DFT results

Q: What does DFT-PBEsol give for tetragonal Ir2TaMg [No. 139]?
A: The conventional cell volume (Z = 2) is 121.7 Å³.

Q: What does DFT (r2SCAN) give for monoclinic Cu4NiPt2 [No. 12]?
A: The conventional cell volume (14 atoms) is 178.1 Å³.